First-principles data

IrY6I10 (space group P-1) was studied in r²SCAN+rVV10, where its bulk elastic modulus equals 22 GPa.
NdCuS<sub>2</sub> (neodymium copper sulfide) (space group P2<sub>1</sub>/c, monoclinic) was studied in r2SCAN, where its modulus of rigidity (G) equals 42.2 GPa, its modulus of elasticity equals 108 GPa, its Poisson's ratio σ equals 0.28, its mass density equals 5.66 g/cc, its bulk modulus equals 79.7 GPa and its Ranganathan–Ostoja-Starzewski anisotropy index equals 0.31.
Within r²SCAN with HSE06 band edges, an O<sub>i</sub> center in K<sub>2</sub>(OH)Br (space group P2<sub>1</sub>/m, monoclinic) is found to have a trap level E<sub>t</sub> − E<sub>v</sub> (+/0) of 0.85 eV, a trap depth E<sub>c</sub> − E<sub>t</sub> (+/0) of 4.32 eV, a trap level E<sub>t</sub> − E<sub>v</sub> (0/-) of 3.74 eV, a trap depth E<sub>c</sub> − E<sub>t</sub> (0/-) of 1.44 eV, a trap level E<sub>t</sub> − E<sub>v</sub> (-/2-) of 4.52 eV and a trap depth E<sub>c</sub> − E<sub>t</sub> (-/2-) of 0.65 eV.
MoRu<sub>4</sub>Ga<sub>3</sub> intermetallic (space group I4/mmm, tetragonal) was studied in r2SCAN, where its real permittivity ε′ at 633 nm equals 16 and its imaginary permittivity ε″ at 633 nm equals 27.
Within r2SCAN, Co5Rh (space group Cmmm) is found to have a CIE L* of 84, a CIELAB a* (+ red, − green) of 0.00, a CIELAB b* of 2 and a CIELAB chroma C* of 2.
The (11-1) surface of clinopyroxene SrCoGe<sub>2</sub>O<sub>6</sub> (outermost layer SrO, subsurface O) was studied in r²SCAN+U, where its local magnetic moment of the topmost Co atoms equals 2.54 Bohr magnetons.
a vertical PtSeTe/HfSeS heterostructure of monolayers was studied in r²SCAN+rVV10 with HSE06 band edges (remark: unreliable, as it has next to no gap), where its electron barrier from HfSeS into PtSeTe equals 0.920 eV.
Within SCAN0, AuRhO<sub>2</sub> (gold rhodium oxide) (space group R-3m, rhombohedral) (+3.6% shear strain between [1-100] and [0001]) is found to have a median optical transition energy of 6.051 eV.
Bi3SbSe2Te4 (space group Pm) was studied in r²SCAN+D3(BJ), where its average volume per atom equals 32 Å³/atom.
Within r²SCAN+rVV10, Na<sub>2</sub>TlAsCl<sub>6</sub> (space group R3, rhombohedral) is found to have a principal EFG component V<sub>zz</sub> at the Tl site of 3.75 ×10²¹ V/m², a Tl quadrupolar asymmetry parameter η<sub>Q</sub> of 0.00, a principal EFG component V<sub>zz</sub> at the As site of -0.58 ×10²¹ V/m², an As quadrupolar asymmetry parameter η<sub>Q</sub> of 0.00, an As quadrupolar coupling magnitude of 4.39 MHz and a highest nuclear quadrupole resonance frequency of arsenic of 2.19 MHz.
Ca2FeO3 (space group Immm) (on the lattice of Sr2FeO3) was studied in LDA, where its magnetization M equals 0.4 Bohr magnetons per atom.
Within r2SCAN, the (111) surface of NiSi<sub>64</sub> (nickel silicide) (space group P-43m, cubic) (outermost layer 16 Si, subsurface 16 Si, 16 Si, 16 Si and Ni, from the bulk band edges) is found to have a surface electron affinity of 4.7 eV.
Within r²SCAN+rVV10, Rb<sub>2</sub>MgGaSb<sub>2</sub> (rubidium magnesium gallium antimonide) (space group Ibam, orthorhombic) is found to have a Mg quadrupolar coupling magnitude of 0.969 MHz, a highest nuclear quadrupole resonance frequency of magnesium of 0.257 MHz, a principal EFG component V<sub>zz</sub> at the Sb site of 15.0 ×10²¹ V/m², a Sb quadrupolar asymmetry parameter η<sub>Q</sub> of 0.92, a Sb quadrupolar coupling magnitude of 197 MHz and a highest nuclear quadrupole resonance frequency of antimony of 52.8 MHz.
La2IrAu (space group R-3m) was studied in r2SCAN, where its ω<sub>p</sub> equals 3.36 eV, its root mean square (RMS) electron velocity on the Fermi surface equals 5.50 ×10⁵ m/s, its product of resistivity and mean free path equals 26.0 ×10⁻¹⁶ Ω m², its plasma frequency along the direction where it is lowest equals 3.17 eV, its ω<sub>p</sub>,max equals 3.71 eV and its resistivity scaling figure of merit ρλ for the best axis equals 21.0 ×10⁻¹⁶ Ω m².
hcp holmium was studied in revTPSS, where its bulk elastic modulus equals 44 GPa. Experimentally, Ho (P63/mmc) has a bulk modulus of 39.7 GPa (measurement temperature between 1 and 300 K).
Within r2SCAN, HgZn<sub>2</sub>O<sub>3</sub> (mercury zinc oxide) (space group Fdd2, orthorhombic) (at 300 K) is found to have a lattice heat conductivity of 1.5 W/(m K), a lattice thermal conductivity κ<sub>l</sub> in the absence of isotopic disorder of 1.5 W/(m K), a lattice thermal conductivity at a grain size of 100 nm of 1.4 W/(m K), a thermal diffusivity of the lattice of 0.59 mm²/s, a ρc_v of 2.58 MJ/(m³ K) and a C<sub>v</sub>-weighted anharmonic phonon linewidth as % of frequency of 3.2.
IrPO<sub>4</sub> (space group I4<sub>1</sub>md, tetragonal) was studied in WC, where its calculated electronic band gap equals 0.6 eV.
A self-trapped hole in ZnBeTe2 (space group Pmn21) was studied in r²SCAN+rVV10 (remark: no self-trapped carrier was found), where its self-trapping energy E<sub>ST</sub> equals 0.00 eV.
Within r2SCAN, Sc<sub>5</sub>Mg<sub>2</sub>Co<sub>2</sub>Pd intermetallic (space group P4/mbm, tetragonal) is found to have a mean-field ordering temperature of 302 K and a Curie-Weiss temperature θ<sub>CW</sub> of 266 K.
Within r2SCAN, Mn3ZnC (space group Pm-3m) is found to have a density of states within about 0.2 eV of the Fermi energy of 0.380 states/eV per atom, a spin polarisation in the vicinity of the Fermi level of -13.70 % and a largest local magnetic moment (spin contribution) of 3.188 Bohr magnetons. As measured, it has an ordered moment of 1.6 μB (cubic, for Mn, ferromagnetic cubic phase, between 233 K and 380 K).
ZrTaAlC (zirconium tantalum aluminum carbide) (space group Imm2, orthorhombic) was studied in PBEsol, where its average volume per atom equals 15 Å³/atom.
Within PBEsol, orthorhombic lead bromide is found to have a heat of formation of -0.9 eV atom⁻¹. In experiments on it, the formation enthalpy is -66.6 kcal/mol (298 K).
Within r²SCAN+rVV10, Tl<sub>2</sub>CuCl<sub>2</sub>F<sub>2</sub> (space group Cmce, orthorhombic) is found to have an average volume per atom of 21 Å³/atom.
Sc<sub>6</sub>SbSe<sub>5</sub> (space group C2/m, monoclinic) was studied in r2SCAN, where its d<sub>NN</sub>(Sc–Se) equals 2.69 Å and its d<sub>NN</sub>(Sc–Sb) equals 2.85 Å.